Calculated properties

r²SCAN run on lanthanum rhodium silicide LaRhSi3 (space group I4mm, no. 107) finished: 3p-projected electron count per Si site in the occupied bands = 2.6, Si 3p-band center vs. EF (occupied states) = -3.80 eV
r²SCAN+U run on CsFe2F6 (space group Pnma) finished: 5p-projected electron count per Cs site in the occupied bands = 6.0, mean energy of the filled cesium 5p states measured from the valence band edge = -7.88 eV, 3d-projected electron count per Fe site in the occupied bands = 5.8, mean energy of the filled iron 3d states measured from the valence band edge = -5.49 eV, 2p-projected electron count per F site in the occupied bands = 5.7, mean energy of the filled fluorine 2p states measured from the valence band edge = -5.23 eV
r²SCAN run on Zr2MoAu intermetallic (space group Fm-3m, no. 225), biaxially strained by +2% in the (001) plane finished: mean atomic volume = 19.4 Å3/atom
r²SCAN+U shifted to the HSE06 gap run on uranium molybdenum oxide UMoO5 (space group Pcca, no. 54) finished: a-axis refractive index at 589 nm = 2.76, nb(589 nm) = 2.49, nc(589 nm) = 2.72
r²SCAN run on RbScSiO4 (space group P2_1/m, no. 11) finished: abs(CQ) for Sc = 19.1 MHz, highest-frequency Sc NQR line = 3.96 MHz, Si-site Vzz = -2.40 ×10²¹ V/m², η of the EFG at Si = 0.84
HSE06 run on scandium aluminum molybdenum oxide Sc2AlMoO6 (space group R3, no. 146) finished: calculated smallest direct band-gap energy Eg,dir = 3.30 eV
r²SCAN with HSE06 band edges run on Mg3TeO6 (magnesium orthotellurate) (space group R3, no. 146), Ho at the Mg position (HoMg), Wyckoff 3a (0, 0, 0.49), at the chemical potential limit that most favors the defect (remark: further charges may be stable) finished: formation energy at the VBM for charge state +1 = -2.11 eV, formation energy at the VBM for charge state -1 = 7.07 eV
r²SCAN run on TaNbZn2 (space group P4/mmm) finished: ρλ along the worst axis = 24.0 ×10⁻¹⁶ Ω m²
r²SCAN run on ScNi2Sn intermetallic (space group P6_3/mmc, no. 194) finished: bulk modulus B = 137 GPa
r²SCAN run on SrY3Al8 (space group P3m1) finished: ε″ (interband, 0.5 eV) = 82, ε″ (interband, 0.75 eV) = 47, ε″ (interband, 1 eV) = 31, ε″ (interband, 1.25 eV) = 23, ε″ (interband, 1.5 eV) = 20, ε″ (interband, 2 eV) = 25
r²SCAN+D3 run on cubic gallium arsenide finished: optical dielectric constant = 11.4 [expt.: electronic permittivity = 10.9 (cubic)]
HSE06 run on Hf2NiSi2 (space group Immm) (remark: without LO-TO splitting) finished: top zone-centre optical mode = 391 cm^-1